First-principles data

Ge2 O9 Sr2 Te1 (I222, #23) by r2SCAN => static dielectric constant 10.8
Bi1 Co1 Zr1 (F-43m, #216), +1.5% uniaxial deformation along [110] by PBEsol => static dielectric constant 29.5